{"formula": "AuPtCl4", "sg": "P-1", "xc": "r2SCAN+rVV10", "E(VB) − E(VB−1) in the spin channel of the valence-band maximum [eV]": 0.05}